Calculated properties

TaNb4C5 (R-3m) was studied in DFT (PBE), where its volume of the unit cell (hexagonal axes) equals 338.0 Å³, its number of formula units Z equals 3 and its volume per atom equals 11.27 Å³.

LaCo4B4 (P42/n) was studied in DFT (PBE), where its cell volume (Z = 2) equals 192.4 Å³.

Within DFT (r2SCAN), tetragonal La7In3O2 (I4/mmm) is found to have a unit cell volume of 683.5 Å³ and a number of formula units Z of 2.

Within PBE+D3, LiCl (Pm-3m) is found to have a unit cell volume of 35.03 Å³ and a number of formula units Z of 1.